Simulation summary

Pt₂Au₂Cu₃ (space group P-1, triclinic) | DFT-HSE06 | near-Fermi-level density of states (DOS, window half-width ≈ 0.2 eV) 0.276 states/eV per atom
Ti3Ru2 (space group P4/mmm), (101) surface, 6.0 Å film | DFT-r2SCAN | near-Fermi-level density of states (DOS, window half-width ≈ 0.2 eV) 0.843 states/eV per atom
Sn3Ge2Pb (space group I-4m2) | r2SCAN+D3(BJ) | near-Fermi-level density of states (DOS, window half-width ≈ 0.2 eV) 0.080 states/eV per atom
Ti₂CoPtSi₂ (space group R3m, rhombohedral), at the lattice parameters of Ti₂CoNiSi₂ | HISS | near-Fermi-level density of states (DOS, window half-width ≈ 0.2 eV) 0.365 states/eV per atom
Cd2AuAg (space group Fm-3m) | DFT-PBEsol | near-Fermi-level density of states (DOS, window half-width ≈ 0.2 eV) 0.245 states/eV per atom | mean Fermi velocity ⟨v_F⟩ 14.61 10⁵ m/s | free-carrier plasma energy averaged over all directions 8.720 eV | bulk resistivity × MFP, directional mean 9.496 10⁻¹⁶ Ω m²
ZrInSe (space group P4/nmm, tetragonal) | DFT-PBEsol | near-Fermi-level density of states (DOS, window half-width ≈ 0.2 eV) 0.514 states/eV per atom | free-carrier plasma energy averaged over all directions 4.264 eV | Drude plasma frequency for light polarized in the basal plane 5.029 eV | Drude plasma energy ħω_p along the c axis 1.992 eV | bulk resistivity × MFP, directional mean 16.72 10⁻¹⁶ Ω m² | in-plane ρ_0 × λ (⊥ c) 12.93 10⁻¹⁶ Ω m²
SrCu₂Sn₂ (space group C2/m, monoclinic), +1% axial strain in the [001] direction | DFT-HSE06 | near-Fermi-level density of states (DOS, window half-width ≈ 0.2 eV) 0.306 states/eV per atom | strain energy 0.936 meV/atom | uniaxial normal stress (compression negative) 1.347 GPa
HfCoGe₂ (space group P4/nmm, tetragonal) | HSEsol | near-Fermi-level density of states (DOS, window half-width ≈ 0.2 eV) 0.292 states/eV per atom